Computed values

r2SCAN+rVV10 run on Hf2STe3 (No. 12) finished: elastic constant (C46) = -14.6 GPa
r2SCAN meta-GGA run on Ta2CP (P63/mmc) finished: elastic constant (C11) = 405 GPa, elastic constant (C12) = 129 GPa, elastic constant (C13) = 191 GPa, elastic constant (C33) = 450 GPa, elastic constant (C44) = 210 GPa
r2SCAN meta-GGA run on BaCaPt2Sn4 (No. 38) finished: elastic constant (C11) = 96.7 GPa, elastic constant (C12) = 72.2 GPa, elastic constant (C13) = 36.4 GPa, elastic constant (C22) = 125 GPa, elastic constant (C23) = 41.7 GPa, elastic constant (C33) = 64.5 GPa
r2SCAN meta-GGA run on AgBaS3Sc (No. 11) finished: elastic constant (C44) = 34.2 GPa, elastic constant (C55) = 25.3 GPa, elastic constant (C66) = 40.5 GPa, elastic constant (C15) = -12.8 GPa, elastic constant (C25) = 1.7 GPa, elastic constant (C35) = 4.4 GPa
r2SCAN meta-GGA run on As5SeY6 (No. 12) finished: elastic constant (C46) = 18.4 GPa
r2SCAN+rVV10 run on C32H32CuN2O10 (No. 2) finished: elastic constant (C11) = 23.5 GPa, elastic constant (C12) = 24.7 GPa, elastic constant (C13) = 10.8 GPa, elastic constant (C22) = 55.3 GPa, elastic constant (C23) = 9.6 GPa, elastic constant (C33) = 18.8 GPa
r2SCAN meta-GGA run on Mg2P4SiSn (No. 82) finished: elastic constant (C16) = -1.0 GPa
r2SCAN meta-GGA run on Au2Ba2In (No. 15) finished: elastic constant (C46) = -1.0 GPa
r2SCAN+rVV10 run on K2CaZr(C2O4)4·8H2O (No. 82) finished: elastic constant (C11) = 86.2 GPa, elastic constant (C12) = 18.5 GPa, elastic constant (C13) = 16.8 GPa, elastic constant (C33) = 41.0 GPa, elastic constant (C44) = 12.1 GPa, elastic constant (C66) = -0.2 GPa
r2SCAN meta-GGA run on Al2O6Se (No. 58) finished: elastic constant (C44) = 138 GPa, elastic constant (C55) = 120 GPa, elastic constant (C66) = 100 GPa
r2SCAN meta-GGA run on NaMg3AlMo5O20 (P-1) finished: elastic constant (C24) = 3.4 GPa, elastic constant (C25) = -0.7 GPa, elastic constant (C26) = 9.2 GPa, elastic constant (C34) = -9.2 GPa, elastic constant (C35) = -3.3 GPa, elastic constant (C36) = 0.5 GPa
r2SCAN+rVV10 run on C12H32O22Yb2 (No. 2) finished: elastic constant (C11) = 40.9 GPa, elastic constant (C12) = 23.3 GPa, elastic constant (C13) = 14.3 GPa, elastic constant (C22) = 32.3 GPa, elastic constant (C23) = 21.1 GPa, elastic constant (C33) = 40.9 GPa
r2SCAN meta-GGA run on Au2Mg4Pd3 (No. 12) finished: elastic constant (C46) = -7.8 GPa
r2SCAN meta-GGA run on Al8GeRh2 (No. 12) finished: elastic constant (C44) = 63.0 GPa, elastic constant (C55) = 73.0 GPa, elastic constant (C66) = 60.4 GPa, elastic constant (C25) = -6.1 GPa, elastic constant (C35) = 3.8 GPa
r2SCAN+U run on O4V2Zn (No. 1) finished: elastic constant (C24) = -13.1 GPa, elastic constant (C25) = 0.4 GPa, elastic constant (C26) = 4.2 GPa, elastic constant (C34) = -2.0 GPa, elastic constant (C35) = -1.5 GPa, elastic constant (C36) = -3.9 GPa
r2SCAN meta-GGA run on BaGe4N7Y (No. 186) finished: elastic constant (C11) = 280 GPa, elastic constant (C12) = 98.2 GPa, elastic constant (C13) = 90.3 GPa, elastic constant (C33) = 299 GPa, elastic constant (C44) = 88.9 GPa
r2SCAN meta-GGA run on Ga2Ir (No. 63) finished: elastic constant (C11) = 276 GPa, elastic constant (C12) = 135 GPa, elastic constant (C13) = 121 GPa, elastic constant (C22) = 328 GPa, elastic constant (C23) = 86.6 GPa, elastic constant (C33) = 333 GPa
r2SCAN meta-GGA run on ScZr2NiCu2In3 (Amm2) finished: elastic constant (C44) = 68.0 GPa, elastic constant (C55) = 95.0 GPa, elastic constant (C66) = 94.0 GPa
r2SCAN+U+rVV10 run on Co(N2H5)2(SO4)2 (P-1) finished: elastic constant (C24) = -5.9 GPa, elastic constant (C25) = 2.4 GPa, elastic constant (C26) = 5.8 GPa, elastic constant (C34) = -5.8 GPa, elastic constant (C35) = -0.3 GPa, elastic constant (C36) = -2.5 GPa
r2SCAN meta-GGA run on GaLaSc (No. 129) finished: elastic constant (C11) = 93.5 GPa, elastic constant (C12) = 18.5 GPa, elastic constant (C13) = 47.1 GPa, elastic constant (C33) = 73.5 GPa, elastic constant (C44) = 14.9 GPa, elastic constant (C66) = 44.2 GPa
r2SCAN meta-GGA run on NbSnSb (Fmmm) finished: elastic constant (C44) = 85.5 GPa, elastic constant (C55) = 66.2 GPa, elastic constant (C66) = 76.2 GPa
r2SCAN meta-GGA run on Mg2N3Ta (No. 12) finished: elastic constant (C44) = 119 GPa, elastic constant (C55) = 120 GPa, elastic constant (C66) = 172 GPa, elastic constant (C15) = 37.5 GPa, elastic constant (C25) = -28.1 GPa, elastic constant (C35) = 3.2 GPa
r2SCAN meta-GGA run on MgO4RhSc (No. 74) finished: elastic constant (C11) = 295 GPa, elastic constant (C12) = 115 GPa, elastic constant (C13) = 126 GPa, elastic constant (C22) = 291 GPa, elastic constant (C23) = 146 GPa, elastic constant (C33) = 183 GPa
r2SCAN meta-GGA run on Pd6SnTi (No. 123) finished: elastic constant (C11) = 257 GPa, elastic constant (C12) = 142 GPa, elastic constant (C13) = 143 GPa, elastic constant (C33) = 250 GPa, elastic constant (C44) = 89.3 GPa, elastic constant (C66) = 92.8 GPa
r2SCAN meta-GGA run on MgH4C4O6 (No. 23) finished: elastic constant (C44) = 29.9 GPa, elastic constant (C55) = 30.0 GPa, elastic constant (C66) = 34.6 GPa
r2SCAN meta-GGA run on Sr3Au2In (P4/mmm) finished: elastic constant (C11) = 64.3 GPa, elastic constant (C12) = 24.9 GPa, elastic constant (C13) = 27.9 GPa, elastic constant (C33) = 60.5 GPa, elastic constant (C44) = 21.0 GPa, elastic constant (C66) = 22.2 GPa
r2SCAN+rVV10 run on F6H18N4O10S2Te2 (No. 1) finished: elastic constant (C24) = -2.6 GPa, elastic constant (C25) = -1.6 GPa, elastic constant (C26) = 1.3 GPa, elastic constant (C34) = -0.4 GPa, elastic constant (C35) = -2.4 GPa, elastic constant (C36) = 0.3 GPa
r2SCAN meta-GGA run on Cd2S3Zn (No. 44) finished: elastic constant (C11) = 98.3 GPa, elastic constant (C12) = 37.3 GPa, elastic constant (C13) = 56.4 GPa, elastic constant (C22) = 104 GPa, elastic constant (C23) = 59.1 GPa, elastic constant (C33) = 84.2 GPa
r2SCAN meta-GGA run on Mg2O8SrV2 (No. 110) finished: elastic constant (C11) = 161 GPa, elastic constant (C12) = 64.5 GPa, elastic constant (C13) = 55.3 GPa, elastic constant (C33) = 144 GPa, elastic constant (C44) = 57.7 GPa, elastic constant (C66) = 45.5 GPa
r2SCAN+U run on Ca3O12Ti5 (No. 15) finished: elastic constant (C11) = 216 GPa, elastic constant (C12) = 74.6 GPa, elastic constant (C13) = 77.4 GPa, elastic constant (C22) = 202 GPa, elastic constant (C23) = 93.4 GPa, elastic constant (C33) = 198 GPa
r2SCAN+rVV10 run on C13H16BNO2 (No. 15) finished: elastic constant (C46) = 0.2 GPa
r2SCAN+rVV10 run on C12H9ClFNO3 (No. 2) finished: elastic constant (C24) = 1.8 GPa, elastic constant (C25) = 0.2 GPa, elastic constant (C26) = 13.8 GPa, elastic constant (C34) = 5.9 GPa, elastic constant (C35) = 5.3 GPa, elastic constant (C36) = 2.8 GPa